Task: estimate the r²SCAN+U result for Mg7FeSi4O16 (space group P-1).
Answer: density 3.38 g/cm3 and decomposition energy ΔEd (compound minus competing phases) 1 meV per atom

Q: What does r²SCAN+rVV10 give for Cs2AmCl6 (space group I4/mmm, #139)?
A: The electron effective mass m* is 5.40 mₑ.